Simulation summary

Q: What does HSE06+SOC give for valence-band holes in monoclinic Ba3Mg2Sb4 (C2/m, #12)?
A: The highest power factor over relaxation time (300 K) is 4.1 ×10¹⁰ W/(m K² s).